r2SCAN+rVV10 gives orthorhombic Tl₄TeSe₂ (space group Cmcm, #63) a plasma energy of 1.14 eV, an rms electron group velocity at EF of 3.45 ×10⁵ m/s, a resistivity–mean free path product (ρλ) of 141 ×10⁻¹⁶ Ω m², a min. plasma freq. of 0.80 eV, an ωp,max of 1.47 eV and a resistivity–mean free path product along the best axis of 85.8 ×10⁻¹⁶ Ω m². r2SCAN gives Sc4RhPt3 (space group P4/mmm) a plasma energy of 6.60 eV, an rms electron group velocity at EF of 7.45 ×10⁵ m/s, a resistivity–mean free path product (ρλ) of 8.72 ×10⁻¹⁶ Ω m², a min. plasma freq. of 6.58 eV, an ωp,max of 6.64 eV and a resistivity–mean free path product along the best axis of 8.52 ×10⁻¹⁶ Ω m².